DFT results

Task: estimate the DFT-r2SCAN result for La7Pt2Te2 in No. 44.
Answer: magnetic moment 0.01 μB/atom

Q: What does DFT-r2SCAN give for CeLaO2Te in No. 107?
A: The magnetic moment is 0.20 μB/atom.

Task: estimate the OFR2 result for Cu2MnNi in No. 119.
Answer: magnetic moment 1.04 μB/atom

Q: What does DFT-r2SCAN give for RaZrF6 in Fm-3m?
A: The magnetic moment is 0.00 μB/atom.

Q: What does r2SCAN+U give for AcO6PuY in No. 163?
A: The magnetic moment is 0.22 μB/atom.

Q: What does DFT-r2SCAN give for Sr2Ni15Zn2 in R-3m?
A: The magnetic moment is 0.37 μB/atom.

Task: estimate the DFT-r2SCAN result for Al5Rh2 in No. 194.
Answer: magnetic moment 0.00 μB/atom

Task: estimate the DFT-r2SCAN result for Mn2Zn in I4/mmm.
Answer: magnetic moment 0.00 μB/atom